Calculated properties

r2SCAN+rVV10 with HSE06 band edges run on cubic ZnTe(111)B/rhombohedral NiTiO3(0001) interface finished: valence-band offset (ZnTe minus NiTiO3) = 1.89 eV, conduction-band offset (ZnTe minus NiTiO3) = -0.24 eV
r2SCAN+rVV10 with HSE06 band edges run on tetragonal GeO2(100)/monoclinic ZrO2(110) interface finished: valence-band offset (GeO2 minus ZrO2) = -0.74 eV, conduction-band offset (GeO2 minus ZrO2) = -2.19 eV
r2SCAN+rVV10 with HSE06 band edges run on cubic ZnTe(100)/tetragonal BiOF(001) interface finished: valence-band offset (ZnTe minus BiOF) = 3.40 eV, conduction-band offset (ZnTe minus BiOF) = 1.23 eV
r2SCAN+rVV10 with HSE06 band edges run on cubic InSb(111)A/rhombohedral MoS2(0001) interface finished: valence-band offset (InSb minus MoS2) = 0.99 eV, conduction-band offset (InSb minus MoS2) = -0.34 eV
r2SCAN+rVV10 with HSE06 band edges run on cubic InAs(110)/rhombohedral MgPSe3(0001) interface finished: valence-band offset (InAs minus MgPSe3) = 1.51 eV, conduction-band offset (InAs minus MgPSe3) = -1.20 eV
r2SCAN+rVV10 with HSE06 band edges run on P21/c La2SiO5(10-1) on Pm-3m SrZrO3(110) finished: valence-band offset (La2SiO5 minus SrZrO3) = -0.17 eV, conduction-band offset (La2SiO5 minus SrZrO3) = 1.23 eV
r2SCAN+rVV10 with HSE06 band edges run on orthorhombic CrSBr(001)/trigonal MgCl2(0001) interface finished: valence-band offset (CrSBr minus MgCl2) = 1.99 eV, conduction-band offset (CrSBr minus MgCl2) = -3.28 eV
r2SCAN+rVV10 with HSE06 band edges run on tetragonal SnO(001)/cubic PbS(100) interface finished: valence-band offset (SnO minus PbS) = -0.05 eV
r2SCAN+rVV10 with HSE06 band edges run on tetragonal MgF2(100)/cubic LaAlO3(110) interface, lattice match 2 finished: valence-band offset (MgF2 minus LaAlO3) = -3.23 eV, conduction-band offset (MgF2 minus LaAlO3) = 1.53 eV
r2SCAN+rVV10 with HSE06 band edges run on tetragonal CdSiAs2(110)/cubic CdTe(110) interface finished: valence-band offset (CdSiAs2 minus CdTe) = 0.24 eV, conduction-band offset (CdSiAs2 minus CdTe) = 0.41 eV
r2SCAN+rVV10 with HSE06 band edges run on orthorhombic Na2S5(110)/cubic SrTiO3(100) interface finished: valence-band offset (Na2S5 minus SrTiO3) = 1.42 eV, conduction-band offset (Na2S5 minus SrTiO3) = 0.866 eV
r2SCAN+rVV10 with HSE06 band edges run on t-HfO2(001)/rhombohedral NaLuS2(10-14) interface finished: valence-band offset (HfO2 minus NaLuS2) = -3.01 eV, conduction-band offset (HfO2 minus NaLuS2) = 0.0422 eV